| compound | symmetry | method | remark | mixing enthalpy with respect to I4̄m2 TiCoNiZn and I4̄m2 ZrCoNiZn [meV per atom] |
|---|---|---|---|---|
| Co₂Ni₂TiZn₂Zr | P4̄m2 | r²SCAN | doubtful: the cell and its end members may not have kept one structure | 5.667 |